Crystal; Space group; Method; Result
Ag2B; P6_3/mmc, hexagonal; DFT-LDA; "unit cell volume 79.91 Å³; number of formula units Z 2"
ZrTiSi2; Pmmm; DFT (PBE); "cell volume V 65.58 Å³; number of formula units Z 1"
TaSeS; R-3m, rhombohedral; rev-vdW-DF2; unit cell volume (hexagonal axes, 36 atoms) 745.2 Å³
ScMg5; P3m1, trigonal; r2SCAN meta-GGA; "volume of the unit cell 552.0 Å³; number of formula units Z 4"
Cu3MnSeS3; R3m; r2SCAN+rVV10; "volume of the unit cell (hexagonal axes) 474.2 Å³; number of formula units Z 3"
PaB; Cmcm; r2SCAN meta-GGA; "conventional cell volume 123.4 Å³; number of atoms in the cell 8"
SrPd2Bi2; P2_1/m, monoclinic; r2SCAN+rVV10; "unit cell volume (10 atoms) 251.2 Å³; volume per atom 25.12 Å³"
rock-salt VN; Fm-3m; DFT (PBEsol); conventional cell volume (8 atoms) 68.40 Å³